First-principles data

r2SCAN+D3(BJ) predicts that SnPtS2Se2 (Pm, monoclinic) has a unit cell volume of 133.2 Å³ and a number of formula units Z of 1.
DFT (PBEsol) gives Sc5VN6 (P-3m1, trigonal) a unit cell volume (Z = 1) of 126.8 Å³.
r2SCAN meta-GGA predicts that MgSiAsP (I212121, orthorhombic) has a unit cell volume of 353.1 Å³ and a number of formula units Z of 4.
HSE06+D3 gives B2SeS (Cm, monoclinic) a unit cell volume of 350.6 Å³ and a number of formula units Z of 6.
HSE06+D3 gives KGaSe2 (I-4m2) a unit cell volume of 199.4 Å³ and a number of formula units Z of 2.
r2SCAN meta-GGA predicts that La5Mg2 (C2/m, monoclinic) has a unit cell volume (Z = 2) of 485.5 Å³.
r2SCAN+D3(BJ) gives HfNbSn2S8 (Pm, monoclinic) a unit cell volume of 265.1 Å³, a number of atoms in the cell of 12 and a volume per atom of 22.09 Å³.
r2SCAN+rVV10 gives SrPuO2I (P21/m, monoclinic) a unit cell volume of 242.3 Å³ and a number of formula units Z of 2.
r2SCAN+rVV10 predicts that SrPH (R3m, rhombohedral) has a unit cell volume (hexagonal axes, 9 atoms) of 185.4 Å³.
SG4 predicts that Fr2HfH6 (P-3m1) has a unit cell volume (9 atoms) of 174.0 Å³.
r2SCAN meta-GGA predicts that Mg2YAs2 (P-3m1, trigonal) has a unit cell volume of 111.2 Å³ and a number of formula units Z of 1.
LDA+U gives cubic strontium titanate (Pm-3m, cubic) a unit cell volume of 58.51 Å³, a number of atoms in the cell of 5 and a volume per atom of 11.70 Å³.
DFT (PBEsol) gives Cu2NiSn (F-43m, cubic) a unit cell volume of 212.6 Å³, a number of atoms in the cell of 16 and a volume per atom of 13.29 Å³.
DFT-LDA predicts that Na3P (sodium phosphide) (P6/mmm, hexagonal) has a unit cell volume (4 atoms) of 115.6 Å³ and a volume per atom of 28.90 Å³.
r2SCAN meta-GGA predicts that NbAu3 (R-3m, rhombohedral) (remark: doubtful: it relaxed to a cell whose proportions differ from the given one's by over 8%) has a unit cell volume (hexagonal axes) of 215.2 Å³ and a number of atoms in the cell of 12.
HSE06 hybrid DFT predicts that TiAl4 (I4/m, tetragonal) has a unit cell volume (Z = 2) of 160.2 Å³.
r2SCAN meta-GGA gives Ga2GeTe4 (P-3m1, trigonal) a unit cell volume of 223.8 Å³ and a number of formula units Z of 1.
vdW-DF3-opt2 predicts that Cr2(SO4)3 (chromium(III) sulfate) (R-3, rhombohedral) has a unit cell volume (hexagonal axes, 102 atoms) of 1257 Å³.
HSE06 hybrid DFT predicts that KNa3Sn4O4F12 (Pmc21, orthorhombic) has a unit cell volume of 715.7 Å³, a number of formula units Z of 2 and a volume per atom of 14.91 Å³.
r2SCAN+rVV10 predicts that La8I7 (P-6m2, hexagonal) has a unit cell volume (15 atoms) of 515.9 Å³ and a volume per atom of 34.39 Å³.
PET-OMat-S (machine-learned potential) gives Ba2AuSb (Fm-3m, cubic) a unit cell volume (16 atoms) of 579.6 Å³ and a volume per atom of 36.23 Å³.
DFT-LDA gives hcp In (P63/mmc) a unit cell volume of 49.45 Å³, a number of atoms in the cell of 2 and a volume per atom of 24.72 Å³.
r2SCAN+D3(BJ) gives Y2S2Se (R-3m, rhombohedral) a unit cell volume (hexagonal axes) of 395.3 Å³, a number of atoms in the cell of 15 and a volume per atom of 26.35 Å³.
r2SCAN+rVV10 predicts that Co3Sn3As4 (Fm-3m, cubic) has a unit cell volume (Z = 8) of 1490 Å³ and a volume per atom of 18.62 Å³.
DFT (PBEsol) predicts that NbCrTe5 (P21/m, monoclinic) has a unit cell volume (Z = 2) of 365.4 Å³.
r2SCAN meta-GGA predicts that CeCu2O3 (P63cm, hexagonal) has a unit cell volume (Z = 4) of 381.6 Å³ and a volume per atom of 15.90 Å³.
CHGNet 0.3.0 (machine-learned potential) gives PtNiSi2 (P21, monoclinic) a unit cell volume (Z = 4) of 223.4 Å³ and a volume per atom of 13.97 Å³.
r2SCAN meta-GGA gives K2CdPdF6 (Fm-3m) a unit cell volume (Z = 4) of 652.4 Å³.
PET-OMat-S (machine-learned potential) predicts that VNiSi (F-43m, cubic) has a unit cell volume of 163.6 Å³, a number of formula units Z of 4 and a volume per atom of 13.64 Å³.
r2SCAN meta-GGA predicts that CaYRh (Pnma, orthorhombic) has a unit cell volume (Z = 4) of 303.0 Å³.
r2SCAN meta-GGA gives Pd2FeGa (I4/mmm, tetragonal) a unit cell volume (Z = 2) of 113.0 Å³.
WC gives V4AuCuC2 (P-6m2) a unit cell volume (Z = 1) of 94.35 Å³ and a volume per atom of 11.79 Å³.